DFT results

At the a learned potential level, FeK2P2 (space group Ibam) shows a height above the crystal of the lowest other structure that a search finds, as a learned potential, and not DFT, relaxes both of -17 meV per atom.